Calculated properties

| Crystal | Space group | System | Functional | Result |
|---|---|---|---|---|
| thorium nitride fluoride (ThNF) | R-3m | 300 K | r2SCAN meta-GGA | median speed (heat carriers along the best direction) 2.0 km/s; median lifetime (heat carriers along the best direction) 13 ps |
| Na2PtSe3 (sodium platinum selenide) | C2/m | - | r2SCAN meta-GGA | mean Bader basin volume (Na) 9.6 Å³; mean Bader basin volume (Pt) 18.0 Å³; mean Bader basin volume (Se) 31.9 Å³ |
| Na2YbMoO4(PO4) | Ibca | - | r²SCAN shifted to the HSE06 gap | refractive index at 589 nm (along a) 1.63; refractive index at 589 nm (along b) 1.68; refractive index at 589 nm (along c) 1.65 |
| Hf2N2S | P63/mmc | - | r2SCAN meta-GGA | vibrational free energy (50 K) 63 meV/atom; vibrational free energy (100 K) 61 meV/atom; vibrational free energy (200 K) 51 meV/atom; vibrational free energy (298 K) 32 meV/atom; vibrational free energy (600 K) -60 meV/atom; vibrational free energy (1000 K) -239 meV/atom |